First-principles data

delafossite cuprous ferrite (R-3m) by HSE06 -> cell volume (hexagonal axes) 137.3 Å³, number of formula units Z 3
ThRhP (P6₃/mmc) by r²SCAN -> cell volume (6 atoms) 118.2 Å³, volume per atom 19.70 Å³
orthorhombic calcium titanate by PET-MAD-S 1.6 (machine-learned potential) -> cell volume (20 atoms) 222.5 Å³, volume per atom 11.13 Å³
BaSrMgAs₂ (Cmc2₁) by SG4 -> cell volume 592.1 Å³, number of formula units Z 4
tetragonal rutile tin dioxide by MS-B86bl -> cell volume 74.45 Å³, number of atoms in the cell 6
CuSnAl (Fmmm) by PET-MAD-S 1.6 (machine-learned potential) -> cell volume 419.3 Å³, number of atoms in the cell 24, volume per atom 17.47 Å³
ordered Cs₀.₂₅Rb₀.₇₅BaAs₀.₅Sb₀.₅ (I4mm) by PET-OMat-S (machine-learned potential) -> cell volume (24 atoms) 1183 Å³, volume per atom 49.28 Å³
Ca2Ga2SiO6(OH)2 (I-42m) by r²SCAN -> cell volume 711.6 Å³, number of formula units Z 4
K₂PbW₂O₈ (R-3m) by GAM -> cell volume (hexagonal axes) 696.5 Å³, number of formula units Z 3
chromium arsenide (I4₁md) by PBEsol -> cell volume 110.7 Å³, number of formula units Z 4
Mn2NiO3 (P-3m1) by PET-OMat-S (machine-learned potential) -> cell volume 64.66 Å³, number of atoms in the cell 6
Ra3Rh4Pb4 (I4/mmm) by PBE -> cell volume (Z = 2) 667.5 Å³
C4H6AgN3 (I-42d) by r2SCAN+rVV10 -> cell volume (Z = 8) 1083 Å³
tau1-Fe₃Al₃Si₂ by r²SCAN -> cell volume (Z = 2) 199.5 Å³
CaLaZn (I4mm) by PBEsol -> cell volume 173.9 Å³, number of atoms in the cell 6, volume per atom 28.98 Å³
Si₂GeO₆ (C2) by PBE+U -> cell volume (18 atoms) 233.3 Å³
Pa₂CuAu₃ (P6/mmm) by r²SCAN -> cell volume (12 atoms) 241.2 Å³, volume per atom 20.10 Å³
BaMg₄Ag (Pmma) by r²SCAN -> cell volume (12 atoms) 333.4 Å³, volume per atom 27.78 Å³
YZn3P3 (P63/mmc) by r²SCAN -> cell volume 270.9 Å³, number of formula units Z 2
ordered In₀.₅Al₀.₅S (I4/mcm) by r²SCAN -> cell volume (16 atoms) 373.1 Å³
Y₂Sc₃AlIn₂N₈ (Pmm2) by r²SCAN -> cell volume 194.9 Å³, number of formula units Z 1
Ni₂Al₂O₅ (P-1) by r2SCAN+U -> cell volume (Z = 4) 339.1 Å³, volume per atom 9.420 Å³
Tl₂NiCl₅ (I4mm) by HSE06 -> cell volume (16 atoms) 476.8 Å³
Pt₂AuZn₄ (R-3m) by r²SCAN -> cell volume (hexagonal axes, Z = 3) 329.5 Å³, volume per atom 15.69 Å³
Li₃Ir₃In₂ (P-4m2) by r2SCAN+rVV10 -> cell volume (Z = 1) 118.5 Å³, volume per atom 14.81 Å³
V5Ni (P2/m) by PBEsol (remark: doubtful: it relaxed to a cell whose proportions differ from the given one's by over 8%) -> cell volume (6 atoms) 74.73 Å³, volume per atom 12.45 Å³
CaY₄In₅ (P4/mmm) by r²SCAN -> cell volume (Z = 1) 268.3 Å³, volume per atom 26.83 Å³
Hf₂ZrC₃ (P-3m1) by r²SCAN -> cell volume (6 atoms) 76.08 Å³, volume per atom 12.68 Å³
tristrontium silicate (P4/ncc) by r²SCAN -> cell volume 521.6 Å³, number of atoms in the cell 36, volume per atom 14.49 Å³
Mn3FeCo2As3 (Amm2) by r²SCAN -> cell volume (Z = 2) 238.0 Å³
Fe2UO6 (P42/mnm) by r2SCAN+U -> cell volume (Z = 2) 212.2 Å³
V₃Mo₃Al₂C₄ (P-3m1) by PET-OMat-S (machine-learned potential) -> cell volume 141.3 Å³, number of atoms in the cell 12